Li2AuGe (F-43m, #216) by r2SCAN => unit cell volume (Z = 4) 235.5 Å³, volume per atom 14.72 Å³
ordered CdSe0.2S0.8 (R3m, #160) by HSE06+D3 => unit cell volume (hexagonal axes, 30 atoms) 753.6 Å³
1T-ZrS2 (P-3m1, #164) by vdW-DF3-opt2 => unit cell volume (Z = 1) 66.69 Å³
CaMnFeAs2 (I-4m2, #119) by r2SCAN => unit cell volume 194.3 Å³, number of atoms in the cell 10